Q: What does r2SCAN + SOC give for valence-band holes in hexagonal PbCuDy (P6_3mc) (remark: The undoped crystal's own electrons and holes change the coefficient by 10 μV/K or more up to 10²⁰ per cm³ at 300 K, up to 10²⁰ at 600 K and up to 10²¹ at 900 K, and the second set's often at heavier doping and lower temperature too. Those values, of which some even have their sign reversed, hang on the overlap, and on giving electrons and holes the same relaxation time. r2SCAN can close a real gap. In the DFT code and without spin-orbit coupling, HSE06 gives these bands no gap)?
A: The thermopower at room temperature for a doping level of 1e+18 cm⁻³ is -15 μV/K, the thermopower at room temperature for a doping level of 1e+19 cm⁻³ is -15 μV/K, the thermopower at room temperature for a doping level of 1e+20 cm⁻³ is -16 μV/K and the thermopower at room temperature for a doping level of 1e+21 cm⁻³ is 6 μV/K.

Q: What does r2SCAN + SOC give for valence-band holes in orthorhombic HgCu2GeSe2S2 (Fmm2) (remark: The undoped crystal's own electrons and holes change the coefficient by 10 μV/K or more up to 10¹⁸ per cm³ at 300 K, up to 10¹⁹ at 600 K and up to 10²⁰ at 900 K, and the second set's often at heavier doping and lower temperature too. Those values, of which some even have their sign reversed, hang on the gap, and on giving electrons and holes the same relaxation time. r2SCAN usually makes a gap too narrow. HSE06 gives these bands a gap of 0.81 eV)?
A: The thermopower at room temperature for a doping level of 1e+18 cm⁻³ is 443 μV/K, the thermopower at room temperature for a doping level of 1e+19 cm⁻³ is 381 μV/K, the thermopower at room temperature for a doping level of 1e+20 cm⁻³ is 207 μV/K and the thermopower at room temperature for a doping level of 1e+21 cm⁻³ is 71 μV/K.

Task: estimate the r2SCAN + SOC result for holes in Sr2Ca2BiSbO (I4mm) (remark: The undoped crystal's own electrons and holes change the coefficient by 10 μV/K or more up to 10¹⁸ per cm³ at 900 K, and the second set's often at heavier doping and lower temperature too. Those values hang on the gap, and on giving electrons and holes the same relaxation time. r2SCAN usually makes a gap too narrow. HSE06 gives these bands a gap of 0.90 eV).
Answer: thermopower at room temperature for a doping level of 1e+18 cm⁻³ 395 μV/K, thermopower at room temperature for a doping level of 1e+19 cm⁻³ 209 μV/K, thermopower at room temperature for a doping level of 1e+20 cm⁻³ 71 μV/K and thermopower at room temperature for a doping level of 1e+21 cm⁻³ 17 μV/K

Q: What does HSE06 + SOC give for electrons in the conduction band of orthorhombic PtSrO3 (Cmcm)?
A: The thermopower at room temperature for a doping level of 1e+18 cm⁻³ is -707 μV/K, the thermopower at room temperature for a doping level of 1e+19 cm⁻³ is -509 μV/K, the thermopower at room temperature for a doping level of 1e+20 cm⁻³ is -314 μV/K and the thermopower at room temperature for a doping level of 1e+21 cm⁻³ is -139 μV/K.

Q: What does HSE06 + SOC give for electrons in K2Ca(CO3)2 (R-3m)?
A: The thermopower at room temperature for a doping level of 1e+18 cm⁻³ is -448 μV/K, the thermopower at room temperature for a doping level of 1e+19 cm⁻³ is -255 μV/K, the thermopower at room temperature for a doping level of 1e+20 cm⁻³ is -95 μV/K and the thermopower at room temperature for a doping level of 1e+21 cm⁻³ is -40 μV/K.

Task: estimate the r2SCAN + SOC result for valence-band holes in tetragonal GaInZnTe4 (I-4).
Answer: thermopower at room temperature for a doping level of 1e+18 cm⁻³ 403 μV/K, thermopower at room temperature for a doping level of 1e+19 cm⁻³ 232 μV/K, thermopower at room temperature for a doping level of 1e+20 cm⁻³ 119 μV/K and thermopower at room temperature for a doping level of 1e+21 cm⁻³ 38 μV/K

Task: estimate the HSE06 + SOC result for electrons in BaSrMg2F8 (I-4).
Answer: thermopower at room temperature for a doping level of 1e+18 cm⁻³ -411 μV/K, thermopower at room temperature for a doping level of 1e+19 cm⁻³ -220 μV/K and thermopower at room temperature for a doping level of 1e+20 cm⁻³ -72 μV/K

Q: What does HSE06 + SOC give for valence-band holes in rhombohedral SnMgBi2O6 (R3)?
A: The thermopower at room temperature for a doping level of 1e+18 cm⁻³ is 722 μV/K, the thermopower at room temperature for a doping level of 1e+19 cm⁻³ is 524 μV/K, the thermopower at room temperature for a doping level of 1e+20 cm⁻³ is 326 μV/K and the thermopower at room temperature for a doping level of 1e+21 cm⁻³ is 138 μV/K.

Q: What does HSE06 + SOC give for electrons in the conduction band of trigonal ZrSc2Ag2S6 (P-31m)?
A: The thermopower at room temperature for a doping level of 1e+18 cm⁻³ is -560 μV/K, the thermopower at room temperature for a doping level of 1e+19 cm⁻³ is -363 μV/K, the thermopower at room temperature for a doping level of 1e+20 cm⁻³ is -179 μV/K and the thermopower at room temperature for a doping level of 1e+21 cm⁻³ is -53 μV/K.

Task: estimate the HSE06 + SOC result for electrons in the conduction band of trigonal Al2ScF9 (P-3m1) (remark: The electrons are so heavy that they may hop rather than move in bands, which the calculation assumes).
Answer: thermopower at room temperature for a doping level of 1e+18 cm⁻³ -879 μV/K, thermopower at room temperature for a doping level of 1e+19 cm⁻³ -680 μV/K, thermopower at room temperature for a doping level of 1e+20 cm⁻³ -482 μV/K and thermopower at room temperature for a doping level of 1e+21 cm⁻³ -283 μV/K

Q: What does HSE06 + SOC give for valence-band holes in tetragonal Ba4SbPO (I4mm)?
A: The thermopower at room temperature for a doping level of 1e+18 cm⁻³ is 381 μV/K, the thermopower at room temperature for a doping level of 1e+19 cm⁻³ is 195 μV/K, the thermopower at room temperature for a doping level of 1e+20 cm⁻³ is 70 μV/K and the thermopower at room temperature for a doping level of 1e+21 cm⁻³ is 36 μV/K.

Task: estimate the HSE06 + SOC result for valence-band holes in rhombohedral Ga2SrP2 (R-3m).
Answer: thermopower at room temperature for a doping level of 1e+18 cm⁻³ 290 μV/K, thermopower at room temperature for a doping level of 1e+19 cm⁻³ 121 μV/K and thermopower at room temperature for a doping level of 1e+20 cm⁻³ 35 μV/K

Task: estimate the HSE06 + SOC result for valence-band holes in tetragonal TiZr3Ba4O12 (I4mm).
Answer: thermopower at room temperature for a doping level of 1e+18 cm⁻³ 717 μV/K, thermopower at room temperature for a doping level of 1e+19 cm⁻³ 519 μV/K, thermopower at room temperature for a doping level of 1e+20 cm⁻³ 326 μV/K and thermopower at room temperature for a doping level of 1e+21 cm⁻³ 152 μV/K

Q: What does r2SCAN + SOC give for valence-band holes in cubic AlBeB (F-43m) (remark: The undoped crystal's own electrons and holes change the coefficient by 10 μV/K or more up to 10²⁰ per cm³ at 300 K, up to 10²⁰ at 600 K and up to 10²⁰ at 900 K, and the second set's often at heavier doping and lower temperature too. Those values hang on the gap, and on giving electrons and holes the same relaxation time. r2SCAN can close a real gap. HSE06 gives these bands a gap of 0.24 eV)?
A: The thermopower at room temperature for a doping level of 1e+18 cm⁻³ is 29 μV/K, the thermopower at room temperature for a doping level of 1e+19 cm⁻³ is 66 μV/K, the thermopower at room temperature for a doping level of 1e+20 cm⁻³ is 129 μV/K and the thermopower at room temperature for a doping level of 1e+21 cm⁻³ is 33 μV/K.

Q: What does r2SCAN + SOC give for holes in ilmenite AgSbO3 (R-3) (remark: The undoped crystal's own electrons and holes change the coefficient by 10 μV/K or more up to 10¹⁹ per cm³ at 600 K and up to 10²⁰ at 900 K, and the second set's often at heavier doping and lower temperature too. Those values, of which some even have their sign reversed, hang on the gap, and on giving electrons and holes the same relaxation time. r2SCAN usually makes a gap too narrow. HSE06 gives these bands a gap of 1.79 eV)?
A: The thermopower at room temperature for a doping level of 1e+18 cm⁻³ is 765 μV/K, the thermopower at room temperature for a doping level of 1e+19 cm⁻³ is 566 μV/K, the thermopower at room temperature for a doping level of 1e+20 cm⁻³ is 369 μV/K and the thermopower at room temperature for a doping level of 1e+21 cm⁻³ is 176 μV/K.

Task: estimate the HSE06 + SOC result for electrons in the conduction band of tetragonal Bi2Ca4O (I4/mmm).
Answer: thermopower at room temperature for a doping level of 1e+18 cm⁻³ -338 μV/K, thermopower at room temperature for a doping level of 1e+19 cm⁻³ -157 μV/K and thermopower at room temperature for a doping level of 1e+20 cm⁻³ -46 μV/K